Calculated properties

r²SCAN+rVV10 run on CsDyS2 (P63/mmc), at 600 K finished: phonon frequency below which 50% of the heat is carried = 49 cm-1, phonon frequency below which 90% of the heat is carried = 107 cm-1
r²SCAN with HSE06 band edges run on CuGaTeS (Cc), Ga vacancy, in the growth that favours it most finished: defect formation energy ΔHD,q (q = -3, EF = EV) = 3.95 eV
rev-vdW-DF2 run on rhombohedral HfSeH2 (#166) (remark: doubtful: it includes the strain energy of another functional's geometry) finished: enthalpy of formation = -0.79 eV per atom
r²SCAN+rVV10 run on melt-quenched amorphous Hf0.89La0.11O1.803N0.095 (remark: a learned potential made the glass) finished: average Born dynamical charge of hafnium = 4.93 e, average Born dynamical charge of lanthanum = 4.33 e, average Born dynamical charge of nitrogen = -3.05 e, average Born dynamical charge of oxygen = -2.53 e